{"formula": "CsNa2H3", "sg": "Immm", "xc": "r²SCAN", "lowest optical phonon frequency at Γ (imaginary shown as negative) [cm^-1]": 79.62, "average high-frequency dielectric constant": 2.948, "polarization-averaged long-wavelength refractive index": 1.717}
{"formula": "LaZn2PN4", "sg": "I-42m", "xc": "r²SCAN", "compression modulus [GPa]": 165}